DFT results

Task: estimate the r2SCAN meta-GGA result for Nb6RuIn in Pm-3.
Answer: cell volume (Z = 1) 142.1 Å³